Computed values

Q: What does the Bethe-Salpeter equation (on r2SCAN's bands) give for cesium dibromochloride (CsBr2Cl) (P63/mmc, #194)?
A: The binding energy of the lowest singlet exciton by the Bethe-Salpeter equation is 0.759 eV, the height of the lowest singlet exciton above the lowest triplet is 395.6 meV, the best-polarised oscillator strength of the first bright exciton is 37.6 per nm³, the total oscillator strength of the first bright exciton is 12.53 per nm³, the separation of the lowest singlet from the first that isn't dark is 17 meV and the height of the first bright exciton above the lowest singlet is 17 meV.

Q: What does the Bethe-Salpeter equation (on r2SCAN's bands) give for BNbO4 (I41/amd, #141) (gap: HSE06)?
A: The binding energy of the lowest singlet exciton by the Bethe-Salpeter equation is 0.526 eV, the height of the first bright exciton above the lowest singlet is 0.000 meV, the separation of the lowest singlet from the first that isn't dark is 0.000 meV, the total oscillator strength of the first bright exciton is 0.34 per nm³, the best-polarised oscillator strength of the first bright exciton is 1.0 per nm³ and the height of the lowest singlet exciton above the lowest triplet is 89.6 meV.

Q: What does the Bethe-Salpeter equation (on r2SCAN's bands) give for N6Sr5Ti2 (C2/c, #15)?
A: The binding energy of the lowest singlet exciton by the Bethe-Salpeter equation is 0.509 eV, the height of the lowest singlet exciton above the lowest triplet is 64.1 meV, the best-polarised oscillator strength of the first bright exciton is 0.5 per nm³, the total oscillator strength of the first bright exciton is 0.16 per nm³ and the height of the first bright exciton above the lowest singlet is 321 meV.

Q: What does the Bethe-Salpeter equation (on r2SCAN's bands) give for F8H14Mg11N2O20Zn (P1, #1)?
A: The binding energy of the lowest singlet exciton by the Bethe-Salpeter equation is 3.299 eV, the separation of the lowest singlet from the first that isn't dark is 3257 meV and the height of the lowest singlet exciton above the lowest triplet is 508.9 meV.

Q: What does the Bethe-Salpeter equation (on r2SCAN's bands) give for KNO3 phase IV (Pnma)?
A: The binding energy of the lowest singlet exciton by the Bethe-Salpeter equation is 4.295 eV, the height of the lowest singlet exciton above the lowest triplet is 413.8 meV, the separation of the lowest singlet from the first that isn't dark is 3307 meV and the height of the first bright exciton above the lowest singlet is 3448 meV.

Q: What does the Bethe-Salpeter equation (on r2SCAN's bands) give for Si2(CN2)N2 (Aea2)?
A: The binding energy of the lowest singlet exciton by the Bethe-Salpeter equation is 1.793 eV, the height of the lowest singlet exciton above the lowest triplet is 644.1 meV, the best-polarised oscillator strength of the first bright exciton is 2.3 per nm³, the total oscillator strength of the first bright exciton is 0.78 per nm³, the separation of the lowest singlet from the first that isn't dark is 1165 meV and the height of the first bright exciton above the lowest singlet is 1165 meV.

Task: estimate the the Bethe-Salpeter equation (on r2SCAN's bands) result for hydrogen bromide phase III.
Answer: binding energy of the lowest singlet exciton by the Bethe-Salpeter equation 1.486 eV, height of the lowest singlet exciton above the lowest triplet 673.0 meV, total oscillator strength of the first bright exciton 20.13 per nm³, separation of the lowest singlet from the first that isn't dark 0.000 meV and height of the first bright exciton above the lowest singlet 703 meV

Q: What does the Bethe-Salpeter equation (on r2SCAN's bands) give for AlCl2H2IS (P21, #4) (gap: G0W0)?
A: The binding energy of the lowest singlet exciton by the Bethe-Salpeter equation is 1.208 eV, the height of the first bright exciton above the lowest singlet is 79 meV, the separation of the lowest singlet from the first that isn't dark is 0.000 meV and the height of the lowest singlet exciton above the lowest triplet is 303.0 meV.